DFT results

At the HISS level, neutral antisite K on the Na sublattice in tetragonal ordered K₀.₅Na₀.₅MgP [P4mm, #99] (supercell of 24 atoms) shows a calculated widest gap near the Fermi level of 2.613 eV and a calculated gap between filled and empty levels of 2.613 eV.

At the r²SCAN level, tetragonal Ti₂WPd [P4/mmm, #123] shows a mean Bader charge (Ti) of 1.27 e, a mean Bader charge (W) of -1.25 e and a mean Bader charge (Pd) of -1.30 e.

At the phonons at Γ and the response to a field (r²SCAN+rVV10) level, tetragonal Ga₂SiTe [I4̄2d, #122] (temperature: 300, carriers: electrons, doping: 19) shows a static permittivity, as AMSET was given it of 14.5 and a polar phonon's effective energy of 24 meV.

According to r²SCAN with HSE06 band edges, a F-site vacancy in orthorhombic BaMgF₄ [Cmc2₁, #36] (at (0, 0.48, 0.35), Wyckoff 4a) has a zero phonon line (hole capture at charge 0) of 7.64 eV, a relaxation energy (hole capture at charge 0) of 2.02 eV, a mean phonon energy (hole capture at charge 0) of 34 meV, a lower bound on the Huang Rhys factor (hole capture at charge 0) of 59.4, a classical barrier to nonradiative capture (hole capture at charge 0) of 3.93 eV and an emission peak if radiative (hole capture at charge 0) of 5.63 eV.

According to r²SCAN, Pd10SeS7 [P1] has a density of states within about 0.4 eV of the Fermi level of 0.418 states/eV per atom.

At the r²SCAN level, La12AlSi5 [Immm] shows a plasma frequency of 1.45 eV, a rms Fermi velocity of 1.79 ×10⁵ m/s, a resistivity times mean free path of 45.6 ×10⁻¹⁶ Ω m², a lowest plasma frequency of 1.32 eV, a highest plasma frequency of 1.55 eV and a resistivity times mean free path along best axis of 40.5 ×10⁻¹⁶ Ω m².

According to Stillinger-Weber (force field), orthorhombic ordered Hg₀.₂₅Zn₀.₂₅Cd₀.₅Te [Pmm2, #25] has a bulk modulus of 45 GPa.

At the r²SCAN level, orthorhombic InB₄O₇ [Pmn2₁, #31] (remark: without LO-TO splitting) shows a highest zone-center phonon frequency of 1313 cm-1.

According to r²SCAN+rVV10 with HSE06 band edges, a Si-site vacancy in monoclinic Ge₂SiAs₃ [C2/m, #12] (in the growth limit that most favours this defect) (remark: further charges may be stable) has a formation energy with Fermi level in mid gap of 1.41 eV.

According to r²SCAN, trigonal InBNP [P3m1, #156] (pressure: 2.5 GPa) has a lowest optical phonon at the zone centre (negative if imaginary) of 133.9 cm⁻¹.

According to r²SCAN+rVV10, a configurationally random alloy of HgS₀.₅₁₄Te₀.₄₈₆ [F4̄3m, #216] has a formation energy of -0.16 eV/atom.

At the r²SCAN level, triclinic In₇N₃Sb₂As₂ [P1, #1] (pressure: 1.5 GPa) shows a lattice constant a of 6.931 Å, a lattice constant b of 6.943 Å, a lattice constant c of 6.969 Å, a density of 6.425 g/cm³, a mean distance to the nearest neighbour of 2.359 Å and a shortest distance from In to its first shell of neighbours of 2.193 Å.